DFT results

When KCuPaSe4 [P21/m] is calculated with r²SCAN+rVV10, the magnitude of C_Q(Cu) is 22.7 MHz and the highest nuclear quadrupole resonance frequency of copper is 12.1 MHz.
When orthorhombic CuInGa2 [Cmcm, orthorhombic] is calculated with r2SCAN, the C44 is 15.0 GPa, the C55 is 19.5 GPa and the C66 is 3.3 GPa.
When cubic Ar (argon) [Pm-3n, cubic] (at 3 GPa) is calculated with vdW-DF2 (remark: doubtful: the pseudopotential, basis or grid may have caused an error; without LO-TO splitting), the highest phonon wavenumber at q = 0 (without LO–TO splitting) is 210 cm^-1.
We ran r²SCAN + spin-orbit coupling on electrons in monoclinic LaP7 [P21/c, monoclinic] (remark: The undoped crystal's own electrons and holes change the coefficient by 10 μV/K or more up to 10¹⁸ per cm³ at 900 K, and the second set's often at heavier doping and lower temperature too. Those values hang on the gap, and on giving electrons and holes the same relaxation time. r2SCAN usually makes a gap too narrow. HSE06 gives these bands a gap of 1.43 eV) and found that its 900 K Seebeck coefficient when doped to 1e+18 carriers per cubic centimeter is -526 μV K⁻¹, its 900 K Seebeck coefficient when doped to 1e+19 carriers per cubic centimeter is -480 μV K⁻¹, its 900 K Seebeck coefficient when doped to 1e+20 carriers per cubic centimeter is -287 μV K⁻¹ and its 900 K Seebeck coefficient when doped to 1e+21 carriers per cubic centimeter is -106 μV K⁻¹.
When tetragonal CaPtAuAl2 [P4/nmm, tetragonal] is calculated with r2SCAN, the C11 is 128 GPa, the C12 is 71.2 GPa, the C13 is 99.0 GPa, the C33 is 133 GPa, the C44 is 28.2 GPa and the C66 is 18.9 GPa.
When triclinic Ca2Cr2O7 [P-1, triclinic] is calculated with r²SCAN+U, the energy above the ground-state hull is 55 meV per atom and the crystallographic density D_x is 3.47 g/cm³.
When orthorhombic GeTa4Te4 [Pbam, orthorhombic] is calculated with r²SCAN+rVV10, the incompressibility is 31 GPa.
We ran r2SCAN on rhombohedral Zr6InC(11-20) [R-3, rhombohedral] (8.5 Å film) and found that its surface energy is 1.7 J/m2.
We ran r2SCAN on the 193Ir Mössbauer spectrum of monoclinic La8Ru2Ir3 [C2/m, monoclinic] and found that its mean isomer shift δ with respect to metallic iridium is 3.50 mm/s.
When orthorhombic BaPd4As2 [Cmmm, orthorhombic] is calculated with r2SCAN, the magnitude of C_Q(As) is 76.0 MHz and the highest nuclear quadrupole resonance frequency of arsenic is 39.2 MHz.
When amorphous zirconium titanium scandium hafnium oxide (Ti/(Zr+Ti+Sc+Hf) = 0.24, Sc/(Zr+Ti+Sc+Hf) = 0.19, Hf/(Zr+Ti+Sc+Hf) = 0.14) is calculated with r²SCAN+rVV10 (remark: a learned potential made the glass), the dens. is 5.492 g/cm³, the modulus of elasticity in tension is 138.684 GPa, the mean cation coordination number is 6.260, the mean bond length is 2.085 Å and the formation energy is -3.616 eV/atom.
When triclinic Hf3ZrO8 [P-1, triclinic] (at 600 K) is calculated with r2SCAN, the cubic-to-harmonic force ratio in percent at classical thermal displacements is 17, the percent 4-phonon contribution to τ⁻¹ of heat-carrying phonons is 6 and the coherence contribution to lattice thermal conductivity in percent is 16.
When tetragonal WRh4 [I4/mmm, tetragonal] is calculated with HSE06, the lowest optical phonon frequency at Γ (imaginary shown as negative) is 96.32 cm^-1.
We ran HSE12s on orthorhombic CoAl2 [Cmcm, orthorhombic] and found that its average DOS within approximately ±0.2 eV of the Fermi level is 0.196 states/eV per atom, its Voigt–Reuss–Hill shear modulus is 93.61 GPa, its E_VRH is 233.8 GPa, its Voigt-Reuss-Hill Poisson ratio ν_VRH is 0.249, its longitudinal sound velocity v_l (polycrystalline) is 7.473 km s⁻¹ and its polycrystalline transverse sound velocity is 4.320 km s⁻¹.
When tetragonal V4Mn5Zn [P4/mmm, tetragonal] is calculated with r2SCAN, the electronic DOS at the Fermi energy is 0.42 per eV per atom.
When monoclinic Co3CrO8 [C2/m, monoclinic] is calculated with r²SCAN+U+rVV10, the shortest Co–O bond length is 1.86 Å and the shortest Cr–O bond length is 1.89 Å.
We ran PBEsol on Nb substituting for Ag in hcp Ag [P63/mmc] (1 in 36) and found that its substitution energy is 1.7 eV.
When tetragonal GdRh2Si2 [I4/mmm, tetragonal] is calculated with r2SCAN, the EFG V_zz (Gd) is -6.53 ×10²¹ V/m², the Gd quadrupolar asymmetry parameter η_Q is 0.00, the magnitude of C_Q(Gd) is 201 MHz, the highest nuclear quadrupole resonance frequency of gadolinium is 100 MHz, the EFG V_zz (Rh) is -1.62 ×10²¹ V/m² and the Rh quadrupolar asymmetry parameter η_Q is 0.00.
We ran rMS-RPBEl on rhombohedral In5PAs2Sb2 [R3m, rhombohedral] (remark: doubtful: it includes the strain energy of another functional's geometry) and found that its E_f is -0.1 eV/atom.
When triclinic Eu3B8O16 [P-1, triclinic] is calculated with r2SCAN, the magnetic moment per atom is 0.7 Bohr magnetons per atom.
When Sr(SH)Cl [C2/m] is calculated with r²SCAN+rVV10, the energy above the ground-state hull is 72 meV per atom, the atomization energy per atom is 3.89 eV/atom and the crystallographic density D_x is 2.53 g/cm³.
When orthorhombic GeAsS [Pnna, orthorhombic] is calculated with HSE06, the computed single-layer band gap is 3.13 eV.
When tetragonal MnGa(001) covered by monoclinic CuAl(001) is calculated with r²SCAN+rVV10, the work per unit area to separate the interface into two free surfaces is 3.89 J/m2 and the minimum distance across the interface d_min is 2.57 Å.
We ran r²SCAN+U on triclinic Lu24Cu23GeO72 [P-1, triclinic] (remark: the magnetic order is undecided) and found that its magnetic moment per atom is 0.0 Bohr magnetons per atom.